EAM (force field) gives rhombohedral CoFe₂Ni₂ (space group R-3m) a volume of the conventional unit cell (hexagonal axes) of 167.6 Å³ and a number of formula units Z of 3.